At the PBE+D3(BJ) level, InGa3Te4 (P3m1, trigonal) shows a unit-cell volume (8 atoms) of 250.0 Å³.

According to MACE-MPA-0 (machine-learned potential), Pt8Ge (I4/mmm, tetragonal) has a unit-cell volume of 279.8 Å³ and a number of atoms in the cell of 18.

At the rev-vdW-DF2 level, Sn2SeS (P21/m) shows a unit-cell volume (8 atoms) of 208.1 Å³.

According to r²SCAN, YAuP (P-6m2, hexagonal) has a unit-cell volume of 59.94 Å³, a number of formula units Z of 1 and a volume per atom of 19.98 Å³.

At the BEEF-vdW level, Cd2OSe (P4/nmm) shows a unit-cell volume (Z = 2) of 161.0 Å³.

At the r²SCAN level, Cu6Sn (R-3m, rhombohedral) shows a unit-cell volume (hexagonal axes) of 273.3 Å³, a number of atoms in the cell of 21 and a volume per atom of 13.01 Å³.

According to r²SCAN, BaSc2F8 (C2, monoclinic) has a unit-cell volume of 327.4 Å³ and a number of atoms in the cell of 22.

According to BKS (force field), SiO2 (I41/amd, tetragonal) has a unit-cell volume (Z = 4) of 98.38 Å³.

According to PBEsol, AuCuGaAl (Cmme, orthorhombic) has a unit-cell volume (Z = 4) of 247.6 Å³.

At the SevenNet-0 (machine-learned potential) level, TbMn4Au (F-43m, cubic) (remark: not the ground state) shows a unit-cell volume of 357.0 Å³, a number of atoms in the cell of 24 and a volume per atom of 14.87 Å³.

According to r2SCAN+D3(BJ), MgCdTe2 (P-4m2, tetragonal) has a unit-cell volume of 135.4 Å³ and a number of formula units Z of 1.

At the r2SCAN+rVV10 level, Li4CdIn3 (P-4m2, tetragonal) shows a unit-cell volume (Z = 1) of 152.2 Å³.